Simulation summary

Crystal & Space group & Case & Theory & Result \\
\hline
KNa$_2$AuO$_2$ & Ibam, #72 & (001) slab & DFT-r2SCAN & surface energy per unit area 0.5 J/m^2 \\
SrPdSn & P$\bar{6}$2m, #189 & - & DFT-r2SCAN & real part of the dielectric constant at a wavelength of 633 nm -2.2; imaginary part of the relative permittivity at 633 nm 18 \\
UB$_4$O$_8$ & C2/c, #15 & - & r2SCAN+U & upper limit of the phonon spectrum 1270 1/cm; highest zone-centre LO frequency 1258 1/cm; arithmetic mean of the phonon frequencies 631 1/cm; first-moment Debye temperature 1210 K; largest frequency gap in the phonon band structure 0 1/cm; E$_{ZPE}$ 117.3 meV/atom \\
TiV$_3$N$_4$ & Cmmm, #65 & - & DFT-r2SCAN & average volume per atom 9 Å³ per atom \\
TbPdBi & F-43m & - & r2SCAN+rVV10 shifted to the HSE06 gap & direct absorption coefficient at 589 nm 43 per μm; ideal solar cell efficiency for a 0.5 μm thick absorber with direct absorption only 5.5 % \\
BaPdSn$_2$ & Cmcm, #63 & - & DFT-r2SCAN & D(E$_F$) with spin-orbit interaction 0.51 per eV per atom \\
Fe$_2$CoPt & I$\bar{4}$m2, #119 & - & BEEF-vdW & density of states N(E) averaged over approximately E$_F$ ± 0.2 eV 0.872 states/eV per atom; Fermi-surface average of v$_F$ 2.998 10⁵ m/s; spin polarisation in the vicinity of the Fermi level -58.17 %; maximum site-projected spin moment 2.709 μB \\
LiAgAl$_2$Te$_4$ & I$\bar{4}$, #82 & - & HSEsol & lowest ω$_{opt}$(Γ) (< 0 if imaginary) 41.49 1/cm \\
CsPbIrH$_6$ & P3m1, #156 & - & DFT-PBEsol & lowest ω$_{opt}$(Γ) (< 0 if imaginary) 50.00 1/cm; relative permittivity ε$_r$ (electronic contribution, averaged over directions) 5.319; polarization-averaged long-wavelength refractive index 2.306; optical birefringence (extraordinary minus ordinary) -0.500 \\
AgMg$_2$GaS$_4$ & I$\bar{4}$2m, #121 & - & DFT-r2SCAN & rate of change of the band gap with pressure 62.7 meV/GPa; calculated volume deformation potential of the band gap a$_V$ -3.96 eV; calculated direct-gap volume deformation potential a$_V$ -3.88 eV; bulk modulus (K) 63.2 GPa \\
wurtzite gallium nitride & P6$_3$mc, #186 & phosphorus-arsenic pair (P$_\text{N}$–As$_\text{N}$) & DFT-r2SCAN & complex binding energy (> 0 is attractive) for As$_\text{N}^{+}$ + P$_\text{N}^{+}$ -> (As$_\text{N}$-P$_\text{N}$)$^{2+}$ 0.93 eV; complex binding energy (> 0 is attractive) for As$_\text{N}^{+}$ + P$_\text{N}^{0}$ -> (As$_\text{N}$-P$_\text{N}$)$^{+}$ 0.50 eV; complex binding energy (> 0 is attractive) for As$_\text{N}^{0}$ + P$_\text{N}^{0}$ -> (As$_\text{N}$-P$_\text{N}$)$^{0}$ -0.02 eV \\
BeGa$_2$S$_4$ & I$\bar{4}$, #82 & - & r2SCANh & calculated smallest direct gap 3.93 eV; calculated energy gap including spin-orbit interaction 3.91 eV; ρ$_{calc}$ 3.43 g/cc; decomposition energy (negative if stable) 6 meV/atom \\
C$_6$H$_6$NNaO$_3$S & P2$_1$/c, #14 & carbon monovacancy (V$_\text{C}$), 4e Wyckoff site, (x, y, z) = (0.42, 0.5, 0.81) & DD-RSH-CAM & E(+/0) - E$_{VBM}$ 0.78 eV; donor ionization energy (+/0) 5.18 eV \\
orthorhombic MgGaVO4 (001) surface & Imma, #74 & outermost layer 2 O, subsurface 2 Mg, from the bulk band edges & DFT-HSE06 & surface electron affinity (EA) 2.8 eV \\
Ba2UCu2As4 & C2/m & - & r2SCAN+rVV10 & D(E$_F$) with spin-orbit interaction 0.61 per eV per atom \\
PbHgTeO$_6$ & P$\bar{3}$1c, #163 & - & DFT-r2SCAN & calculated E$_g$ 0.3 eV \\
K$_3$La$_3$CeS$_8$ & R$\bar{3}$m, #166 & - & r2SCAN+rVV10 shifted to the HSE06 gap & n$_o$(589 nm) 2.32; index of refraction for c-polarized light (589 nm) 2.08 \\
KTbS2 & R-3m & - & r2SCAN+rVV10 & energy separation ΔE to the next valence band 0.00 eV \\
C9H12Cl2N4 & P-1 & - & r2SCAN+rVV10 shifted to the HSE06 gap & real part of the refractive index at 589 nm with the electric field 34° off the b axis 1.60; index of refraction at 13° to the a-axis for a wavelength of 589 nm 1.78; refractive index at 33° from [001] at a wavelength of 589 nm 1.86 \\
Pb4CdS3Se2 & R3m & +0.75% biaxial strain in the (11-20) plane & DFT-PBEsol & average volume per atom 26 Å³ per atom \\
SrP4 & P21/c & - & r2SCAN+rVV10 shifted to the HSE06 gap & n(0) 2.81; high-frequency dielectric constant ε$_∞$ 7.91; refractive index at 589 nm 3.27; birefringence Δn at long wavelengths 0.304; birefringence (λ = 589 nm) 0.801; photon energy hν at the 1 per micron onset of direct absorption 1.59 eV \\
La$_3$AuSi$_3$ & Imm2, #44 & - & DFT-r2SCAN & bulk modulus (K) 75.7 GPa \\
hcp Pd & P63/mmc & - & DFT-r2SCAN & mean Pd Bader volume 15.0 Å^3 \\
CsNpF8 & P4/nmm & - & DFT-r2SCAN & distance to the convex hull 0.0 meV/atom; atomization energy per atom 4.16 eV/atom; ρ$_{calc}$ 5.07 g/cc; spin-orbit-corrected formation energy per atom -2.994 eV/atom \\
Rh4Pt3 & Imm2 & - & DFT-r2SCAN & Rh spin moment magnitude (with SOC) 0.00 μB; Pt spin moment magnitude (with SOC) 0.00 μB \\
LaScSi & I4/mmm, #139 & neutral scandium monovacancy (V$_\text{Sc}$), at the Sc-rich extreme & DFT-r2SCAN & defect formation energy (no ionic relaxation) 2.37 eV; variation of the total magnetic moment -3.2 μB \\
hexagonal yttrium indium oxide & P6$_3$cm, #185 & - & r2SCAN shifted to the HSE06 gap & n$_o$(589 nm) 1.98; index of refraction for c-polarized light (589 nm) 2.00 \\
MoRuP & P-62m & - & DFT-r2SCAN & nearest-neighbour Ru–P distance 2.27 Å; nearest-neighbour Mo–P distance 2.45 Å \\
Rb$_5$Au$_3$O$_2$ & Pbam, #55 & - & r2SCAN+rVV10 & 44 component of the elastic stiffness tensor in Voigt notation 10.0 GPa; 55 component of the elastic stiffness tensor in Voigt notation 9.2 GPa; 66 component of the elastic stiffness tensor in Voigt notation 20.0 GPa \\
YScO$_2$S & P4mm, #99 & - & DFT-r2SCAN & electron polaron coupling constant α 2.12; e⁻ polaron binding energy 128 meV; electron polaron mass 1.3 m_0; α$_h$ 2.70; polaron binding energy for holes 164 meV; polaronic hole mass 2.3 m_0 \\
Ca$_2$PuI$_6$ & C2/m, #12 & - & r2SCAN+rVV10 & J$_s$ 0.19 T; spin polarisation at the Fermi level 100 % \\
MgTaCo2 & P4/mmm & - & DFT-r2SCAN & D(E$_F$) with spin-orbit interaction 0.41 per eV per atom; cohesive energy with SOC 4.72 eV/atom \\